Q: What does WC give for cubic triiron aluminide [Fm-3m, cubic]?
A: The magnetic moment is 6.05 μB/formula unit.

Q: What does r2SCAN+D4 give for trigonal germanium selenide [P-3m1, trigonal]?
A: The net moment is 0.00 μB/formula unit.

Task: estimate the r²SCAN result for tetragonal EuGd2O4Cl [I-4m2, tetragonal] (remark: the magnetic order is undecided).
Answer: magnetic moment 0.00 μB per formula unit

Q: What does r²SCAN give for monoclinic CuFeF6 [P2_1/c, monoclinic]?
A: The total magnetic moment is 3.00 μB/formula unit.

Task: estimate the r²SCAN result for rhombohedral NaBa3SbO6 [R-3c, rhombohedral].
Answer: net moment per formula unit 0.00 μB

Q: What does LDA give for OsAlO4 [P21/c]?
A: The magnetic moment is 0.47 μB per formula unit.

Task: estimate the r2SCAN+U result for TiSn2O4 [P42/mbc].
Answer: total magnetic moment per formula unit 0.00 μ_B

Q: What does r²SCAN give for cubic CaCo3V4O12 [Im-3, cubic]?
A: The net magnetic moment is 13.0 μB/formula unit.